compound  symmetry  case  theory  remark  result
orthorhombic magnesium selenate (MgSeO₄)  Cmcm, no. 63  Er on the Mg site  HSE06  4f levels left out  transition level above valence band (+1/-1) 4.03 eV; transition level below conduction band (+1/-1) 1.32 eV
monoclinic SrPdPtBi₂  P2₁/m, no. 11  -  r2SCAN+rVV10  -  permittivity at 633 nm (ε1) -4.1; permittivity at 633 nm (ε2) 11
wurtzite GaN  P63mc  Ca on Ga's site next to Sc on Ga's site  HSE06  -  net spin moment (charge +1) 2 μB; net spin moment (charge 0) 1 μB; net spin moment (charge -1) 0 μB
tetragonal YbHfRh₂  P4/mmm, no. 123  -  r²SCAN  -  interband ε2 (0.5 eV) 86; interband ε2 (0.75 eV) 55; interband ε2 (1 eV) 33; interband ε2 (1.25 eV) 24; interband ε2 (1.5 eV) 18; interband ε2 (2 eV) 13